Within r²SCAN+rVV10, Ca-terminated CaSnO3(010) with a Rh(111) overlayer (remark: this method failed a lab check: a work of adhesion's change between two substrates) is found to have a W_sep of 1.25 J m-2, a work of adhesion Wad (at most 2γ_metal) of 1.25 J m-2 and a contact angle of 122 deg.
Within r²SCAN+rVV10, Pnma Ni2Si(001) on P2/c ScNbO4(110) (remark: this method failed a lab check: work of separation) is found to have a W_sep of 1.86 J m-2.